Simulation summary

[r2SCAN+rVV10] BaPdBi in P6_3/mmc: Ba 5p PDOS per atom integrated over occupied states = 6.0, occupied Ba 5p band centre relative to E_F = -13.31 eV, Pd 4d PDOS per atom integrated over occupied states = 9.5, occupied Pd 4d band centre relative to E_F = -2.31 eV, Bi 6s PDOS per atom integrated over occupied states = 1.8, occupied Bi 6s band centre relative to E_F = -10.41 eV
[PBEsol] BaCo2Ge2 in I4/mmm: magnetic moment per atom = 0.0 μB per atom
[r²SCAN] KPdF5 in C2/c: formation energy relative to the convex hull = 34 meV/atom, cohesion energy = 3.32 eV per atom, mass per unit volume = 3.23 g/cc
[r²SCAN] SrAu12 in I4/mmm: interband imaginary permittivity ε″ at 3 eV = 8.4, interband imaginary permittivity ε″ at 5 eV = 5.2
[HSE06] CaGe(BO3)2 in R-3: calculated direct gap E_g^dir = 6.95 eV, calculated E_g (with SOC) = 6.70 eV
[HSE06+SOC] AuSeO3 in P-1, electrons: Seebeck coefficient S at T = 300 K and doping concentration 1e+18 cm⁻³ = -644 μV K⁻¹, Seebeck coefficient S at T = 300 K and doping concentration 1e+19 cm⁻³ = -447 μV K⁻¹, Seebeck coefficient S at T = 300 K and doping concentration 1e+20 cm⁻³ = -258 μV K⁻¹, Seebeck coefficient S at T = 300 K and doping concentration 1e+21 cm⁻³ = -119 μV K⁻¹
[r2SCAN+rVV10] LaGaSb2 in P6/mmm: real dielectric function ε_1(633 nm) = -1.6, imaginary part of the dielectric constant at a wavelength of 633 nm = 17
[r²SCAN] HfNbPd in P4/nmm: phonon contribution to the basal-plane electrical resistivity at 300 K = 24.73 micro-ohm cm, 300 K lattice-scattering resistivity along c = 26.86 micro-ohm cm, EPC constant λ = 0.433, electron mean free path at 300 K = 5.630 nm
[r2SCAN+rVV10] KTlPuCl6 in P-31c: hole effective mass in the ab plane = 14 m₀, hole effective mass along c = 10 m₀
[r²SCAN] Ca2PaH8 in Immm: electric field gradient V_zz at Ca = 0.86 ×10²¹ V/m², EFG asymmetry parameter η at the Ca site = 0.20, Ca NQCC (absolute value) = 0.853 MHz, maximum calcium nuclear quadrupole resonance (NQR) frequency = 0.182 MHz
[optPBE-vdW] Ta2P3 in P-6m2, in the unit cell of Mo2P3: frequency of the lowest Γ-point optical mode (negative values denote imaginary frequencies) = 109.7 cm⁻¹
[r²SCAN] In2SiClF5 in I4mm: m*_DOS (electrons) = 0.90 m₀, effective density of states in the conduction band at 300 K = 2.1e+19 per cm³, CB1–CB2 separation = 1.39 eV, hole effective mass = 1.1 m₀, hole density-of-states effective mass = 2.2 m₀, effective density of states in the valence band at 300 K = 8.4e+19 per cm³
[r2SCAN+rVV10 with HSE06 band edges] ordered In0.75Al0.25As in P-43m, In-site Cr: PL FWHM (300 K, electron capture, initial charge +1) = 0.25 eV
[r²SCAN] NaAl(CN2)2 in Pbcn: m*_DOS (electrons) = 1.1 m₀, effective density of states in the conduction band at 300 K = 2.9e+19 per cm³, CB1–CB2 separation = 0.43 eV, hole effective mass = 2.9 m₀, hole density-of-states effective mass = 6.8 m₀, effective density of states in the valence band at 300 K = 4.4e+20 per cm³
[DD-RSH-CAM] ordered ZnSe0.25S0.75 in R3m, Se-site vacancy (remark: further charges may be stable): E(0/2+) - E_VBM = 1.41 eV, E_CBM - E(0/2+) = 1.93 eV, E(2−/0) - E_VBM = 3.07 eV, E_CBM - E(2−/0) = 0.27 eV
[r²SCAN] BaNiCuP2 in I-4m2: reflectivity (450 nm) = 26 %, reflectivity (550 nm) = 29 %, reflectivity (633 nm) = 29 %, reflectivity (650 nm) = 32 %
[r²SCAN] InZr4S8 in F-43m: mean Bader charge on indium atoms = 1.32 e, mean Bader charge on zirconium atoms = 2.03 e, mean Bader charge on sulfur atoms = -1.18 e
[r2SCAN+SOC] Ag2In2SeS3 in C2, electron carriers (remark: The undoped crystal's own electrons and holes change the coefficient by 10 μV/K or more up to 10¹⁸ per cm³ at 900 K, and the second set's often at heavier doping and lower temperature too. Those values hang on the gap, and on giving electrons and holes the same relaxation time. r2SCAN usually makes a gap too narrow. HSE06 gives these bands a gap of 1.36 eV): Seebeck coefficient S at T = 300 K and doping concentration 1e+18 cm⁻³ = -229 μV K⁻¹, Seebeck coefficient S at T = 300 K and doping concentration 1e+19 cm⁻³ = -81 μV K⁻¹, Seebeck coefficient S at T = 300 K and doping concentration 1e+20 cm⁻³ = -25 μV K⁻¹
[r²SCAN] Li2CuVS4 in Pma2: mass per unit volume = 2.28 g/cc, E_hull (compound itself excluded from the hull) = 5 meV/atom, cohesion energy = 4.02 eV per atom
[r2SCAN+rVV10 shifted to the HSE06 gap] C2H7N7O3 in Fdd2: index of refraction along a at a wavelength of 589 nm = 1.57, RI at 589 nm (along b) = 1.73, RI at 589 nm (along c) = 1.60
[r²SCAN] CrRh6Ga5 in Cmmm: Ga 4p PDOS per atom integrated over occupied states = 2.1, occupied Ga 4p band centre relative to E_F = -4.57 eV
[HISS] GaBiTe2 in R-3m, (10-10) surface, 7.6 Å film: calculated E_g (direct) = 0.770 eV
[r²SCAN] Nb2RuSi2 in P4/mbm: interband imaginary permittivity ε″ at 3 eV = 23, interband imaginary permittivity ε″ at 5 eV = 11
[r2SCAN+U+rVV10] monoclinic CoC2O4·2H2O: bulk elastic modulus = 35 GPa